AlP(001) with a Ru overlayer / r2SCAN / interface energy 1.28 J/m²
4H-SiC(0001) with a TaPd3 overlayer / r2SCAN / interface energy 1.19 J/m²
InGaP2(110) with a PdSi overlayer / r2SCAN / interface energy 0.78 J/m²
AlGaN2(10-10) with a Nb6C5 overlayer / r2SCAN / interface energy 1.45 J/m²
6H-SiC(0001) with a ScCu2Ga overlayer / r2SCAN / interface energy 1.16 J/m²
Ge(001) with a Hf5Si3 overlayer / r2SCAN / interface energy 0.60 J/m²
HfW2 on Ge(110) / r2SCAN / interface energy 0.37 J/m²
InAlAs2(001) with a NbPt2 overlayer / r2SCAN / interface energy 0.86 J/m²
AlN(000-1) with an YAu overlayer / r2SCAN / interface energy 0.95 J/m²
SiGe(001) with a ZrPt3 overlayer / r2SCAN / interface energy 0.13 J/m²
LaNi3 on AlN(10-10) / r2SCAN / interface energy 1.53 J/m²
ZnO(0001) with a LaC2 overlayer / r2SCAN / interface energy -2.60 J/m²
AlGaSb2(110) with a Ba overlayer / r2SCAN / interface energy -1.98 J/m²
Si(110) with a PtSi overlayer, with Sc segregated at the interface / r2SCAN / interface energy 0.17 J/m²
CdTe(110) with a V2B3 overlayer / r2SCAN / interface energy 2.02 J/m²
RhGa on Ge(110) / r2SCAN / interface energy 0.63 J/m²
IrGe on AlN(0001) / r2SCAN / interface energy 2.13 J/m²
BeTe(001) with a NiSi overlayer / r2SCAN / interface energy 1.63 J/m²
ZnTe(110) with a NiSi overlayer / r2SCAN / interface energy 1.42 J/m²
ZnO(0001) with a Nb2AlC overlayer / r2SCAN / interface energy -2.31 J/m²
Ti5Sn3 on AlN(000-1) / r2SCAN / interface energy 1.95 J/m²
AlGaN2(000-1) with a Ti2Pd overlayer / r2SCAN / interface energy -0.53 J/m²
ZnSe(001) with a CoSi overlayer / r2SCAN / interface energy 2.09 J/m²
Ge(001) with a ScGe overlayer / r2SCAN / interface energy 0.795 J/m²